First-principles data

- Yb2CoRhO6 in C2/m: r2SCAN+U energy above the hull (EAH) 106 meV/atom, mass density 9.32 g cm⁻³
- RuIn3Rb3O8 in R-3m: r²SCAN energy above the hull (EAH) 25 meV/atom, cohesive energy of the solid 4.20 eV/atom, mass density 5.76 g cm⁻³
- Cs2HgHfCl6 in R-3m: r2SCAN+rVV10 energy above the hull (EAH) 116 meV/atom, cohesive energy of the solid 3.74 eV/atom, mass density 3.66 g cm⁻³, formation energy with SOC -2.046 eV/atom
- Cd2FeI6 in C2/m: r2SCAN+U+rVV10 energy above the hull (EAH) 4 meV/atom, mass density 5.52 g cm⁻³, formation energy with SOC -0.598 eV/atom